DFT results

| Compound | Space group | System | Method | Remark | Result | expt. |
|---|---|---|---|---|---|---|
| CoB | Cmcm | - | r2SCAN | - | volumetric mass density 7.58 g cm⁻³; cohesive energy per atom 5.73 eV/atom; density of states at the Fermi level 0.299 per eV per atom | CoB (orthorhombic, Pnma): density 7.25 g/cm³ |
| Ca3AgGe3 | #12 | - | r2SCAN | - | optical absorption per unit volume of a small spherical particle in water between 400 and 700 nm 11 μm²/μm³; optical absorption per unit volume of a small spherical particle in water between 700 and 1350 nm 6.0 μm²/μm³ | - |
| CeCr2IO8 | #65 | - | r2SCAN | - | net magnetization 0.00 Bohr magnetons per atom | - |
| La5CuBi3 | #193 | - | r²SCAN+rVV10 | - | density of states at the Fermi level with spin-orbit coupling 0.80 per eV per atom | - |
| SrLaPtAu | #38 | - | r2SCAN | - | principal component of the electric field gradient at the strontium site 1.32 ×10²¹ V/m²; quadrupole asymmetry parameter for strontium 0.50; Sr quadrupolar coupling magnitude 9.74 MHz; maximum strontium nuclear quadrupole resonance (NQR) frequency 1.59 MHz; principal component of the electric field gradient at the lanthanum site 5.03 ×10²¹ V/m²; quadrupole asymmetry parameter for lanthanum 0.72 | - |
| MgRh2Sb | P4/mmm | - | r2SCAN | - | mean Mg Bader volume 5.1 Å^3; mean Rh Bader volume 19.5 Å^3; mean Sb Bader volume 18.8 Å^3 | - |
| Pd7Ga3 | #12 | - | r2SCAN | - | mean Pd Bader volume 16.0 Å^3; mean Ga Bader volume 11.5 Å^3 | - |
| BaCuAlP2 | #67 | - | r²SCAN+SOC | - | spin-orbit-induced spin splitting in the valence band 0.00 meV; valence-band spin-splitting strength αv 0.00 eV Å; conduction-band spin splitting 0.00 meV; spin-splitting coefficient α for conduction electrons 0.00 eV Å | - |
| MgHfN2 | #62 | p-type carriers | HSE06+SOC | - | Seebeck coefficient (1e+18 cm⁻³ doping, 300 K) 428 μV K⁻¹; Seebeck coefficient (1e+19 cm⁻³ doping, 300 K) 236 μV K⁻¹; Seebeck coefficient (1e+20 cm⁻³ doping, 300 K) 84 μV K⁻¹; Seebeck coefficient (1e+21 cm⁻³ doping, 300 K) 22 μV K⁻¹ | - |
| Os3As2 | #164 | - | optB88-vdW | - | bulk modulus B0 211 GPa | - |
| Nb2GaC MAX phase | - | - | r2SCAN | - | volume per atom 14.4 A^3/atom | - |
| Ru2VO6 | #65 | - | SevenNet-l3i5 (machine-learned potential) | doubtful: it relaxed to a cell whose proportions differ from the given one's by over 8% | lowest optical-branch frequency at the BZ center (negative for an imaginary mode) -264.5 1/cm | - |